According to r2SCAN, LuBiAl2O6 [Fm-3m] has a unit-cell volume of 410.8 Å³ and a number of atoms in the cell of 40.